{"formula": "NbAlCo₄", "sg": "F4̄3m, cubic", "xc": "HSEsol", "volume of the unit cell [Å³]": 274.4, "number of atoms in the cell": 24, "volume per atom [Å³]": 11.43}
{"formula": "Co₂NiAl₃", "sg": "P4/mmm, tetragonal", "xc": "PET-OMat-S (machine-learned potential)", "volume of the unit cell [Å³]": 70.55, "number of formula units Z": 1, "volume per atom [Å³]": 11.76}
{"formula": "La2Co4SiGeN2", "sg": "Amm2", "xc": "hybrid DFT (HSE06)", "remark": "doubtful", "volume of the conventional unit cell (20 atoms) [Å³]": 298.8}
{"formula": "Sr₆Pt₂Au", "sg": "P3̄1m, trigonal", "xc": "DFT (PBEsol)", "unit cell volume (9 atoms) [Å³]": 336.8}
{"formula": "ZrTiPt2Si2", "sg": "Pmc21", "xc": "DFT (r2SCAN)", "conventional cell volume [Å³]": 187.0, "number of formula units Z": 2, "volume per atom [Å³]": 15.58}
{"formula": "Ni2Si3", "sg": "P63/mmc", "xc": "r2SCAN+rVV10", "unit-cell volume [Å³]": 127.5, "number of formula units Z": 2, "volume per atom [Å³]": 12.75}
{"formula": "Ni₄Cu₅", "sg": "I4/mmm, tetragonal", "xc": "DFT (PBEsol)", "cell volume (Z = 2) [Å³]": 195.0, "volume per atom [Å³]": 10.84}
{"formula": "Nb₃MoRu₂", "sg": "P4/mmm, tetragonal", "xc": "PET-OMat-S (machine-learned potential)", "conventional cell volume [Å³]": 98.33, "number of atoms in the cell": 6}
{"formula": "Mg₅HgS₃Te₃", "sg": "P3m1, trigonal", "xc": "DFT (r2SCAN)", "cell volume [Å³]": 341.0, "number of atoms in the cell": 12, "volume per atom [Å³]": 28.42}
{"formula": "BN", "sg": "P6̄m2, hexagonal", "xc": "HSE06+D3", "unit cell volume [Å³]": 35.32, "number of atoms in the cell": 4}
{"formula": "LaSc₁₈Hf₅N₂₄", "sg": "I4/mmm, tetragonal", "xc": "DFT (PBEsol)", "unit cell volume (Z = 2) [Å³]": 1099}
{"formula": "PtPo₇O₁₆", "sg": "C2, monoclinic", "xc": "DFT (PBEsol)", "cell volume V [Å³]": 1300, "number of atoms in the cell": 96}
{"formula": "CuAu-I Al₀.₅Ga₀.₅As", "xc": "PBE+D3(BJ)", "unit cell volume [Å³]": 91.87, "number of atoms in the cell": 4}
{"formula": "BaLaAu", "sg": "P6₃mc, hexagonal", "xc": "r2SCAN+rVV10", "volume of the unit cell [Å³]": 243.8, "number of formula units Z": 2, "volume per atom [Å³]": 40.63}
{"formula": "Bi₂Sb₂Se₃TeS₂", "sg": "Pm, monoclinic", "xc": "PBE+D3(BJ)", "cell volume V [Å³]": 545.1, "number of formula units Z": 2}
{"formula": "K₂Hf₂BrCl₅", "sg": "Amm2, orthorhombic", "xc": "DFT (r2SCAN)", "volume of the conventional unit cell (20 atoms) [Å³]": 534.1}